At the r2SCAN level, Cs₂RhAgH₆ (cesium rhodium silver hydride) [P3̄m1, #164] shows an electron effective mass m* of 1.70 m₀.